Simulation summary

DFT-r2SCAN gives Ga3PdY [#62] a states at the Fermi level of 0.36 per eV per atom. DFT-HSE06 gives the Sc-Ti pair (Sc_Hf–Ti_Hf) in hafnium zirconate [#7] (an ordered alloy) (remark: the host may rearrange around Sc_Hf–Ti_Hf(+1)) a net spin moment (charge +1) of 2 μB. DFT-PBE gives orthorhombic lanthanum indium oxide [#62] a formation energy of -2.49 eV per atom. TM predicts that Ag2FePbS4 [#42] has a calculated band gap of 0.00 eV. PET-OMAD-S (machine-learned potential) predicts that SnZrI5Cl [P1] has a bulk modulus of 13 GPa. DFT-r2SCAN predicts that Ba3F3N [#11] has an elastic constant (C46) of 0.6 GPa. DFT-r2SCAN predicts that RuSn2Y2 [#72] has an interband ε2 (3 eV) of 14 and an interband ε2 (5 eV) of 9.8. DFT-r2SCAN gives Ga2Pd2Sm [#139] a resistivity at 300 K (a) of 25 μΩ cm and a resistivity at 300 K (c) of 23 μΩ cm. DFT-r2SCAN predicts that V2Au3 [P4/nmm] has a calculated band gap of 0.00 eV. PET-MAD-S 1.6 (machine-learned potential) gives Al2N4SnZn [#6] (+2% biaxial strain in the (001) plane, other dimensions held) an energy relative to the unstrained cell of 12.30 meV/atom and a mean in-plane stress, positive in tension of 7.956 GPa. DFT-r2SCAN gives Ba2CoNPt [#123] a permittivity at 633 nm (ε1) of 8.1 and a permittivity at 633 nm (ε2) of 16. DFT-r2SCAN predicts that Ag5Cl4F [#139] (on the lattice of Ag5FBr4) has a mean distance to the nearest neighbour of 2.636 Å and a mean distance from the Cl site to its 5 nearest neighbours of 2.785 Å. r2SCAN+rVV10 gives amorphous 69.5SiO2–19.8Al2O3–10.8CaO (mol%) (remark: a learned potential made the glass) a mean Born charge (Al) of 2.70 e, a mean Born charge (Ca) of 2.33 e, a mean Born charge (O) of -1.68 e and a mean Born charge (Si) of 3.13 e. r2SCAN+rVV10 gives Cl3N2Rb4 [#15] an energy above hull of 55 meV/atom, a cohesive energy of 3.42 eV/atom and a density of 2.82 g/cm³. DFT-r2SCAN gives CoMn2Sn [#44] a volume of 15.1 Å³ per atom. DFT (LDA) predicts that CoInNiSb [#51] has a magnetic moment of 0.06 μB per atom. MACE-MPA-0 (machine-learned potential) predicts that BeSn2Te4Zn [#12] (-2% biaxial strain in the (001) plane) has an energy relative to the unstrained cell of 4.585 meV/atom and a mean in-plane stress, positive in tension of -1.360 GPa. PET-OMat-S (machine-learned potential) predicts that Ag2SrY [#225] has a formation energy of -0.23 eV per atom. r2SCAN+U predicts that ZnScMo3O8 [Cc] has an elastic constant (C11) of 219 GPa, an elastic constant (C12) of 114 GPa, an elastic constant (C13) of 118 GPa, an elastic constant (C22) of 221 GPa, an elastic constant (C23) of 118 GPa and an elastic constant (C33) of 199 GPa. DFT-r2SCAN gives Ge5La3 [#63] a volume of 23.9 Å³ per atom. DFT-r2SCAN gives CsTe2S4 [P1] a formation energy of -0.35 eV per atom. r2SCAN+U gives FeInO5Sr2 [#36] a hole mass (along c) of 2.4 m_e, a hole mass (along a) of 8.8 m_e and a hole mass (along b) of 21 m_e. rVV10 predicts that C4MnNTe5 [#15] has a magnetic moment of 0.11 μB per atom. DFT-r2SCAN predicts that Ag5Al [#189] has a formation energy of -0.03 eV per atom.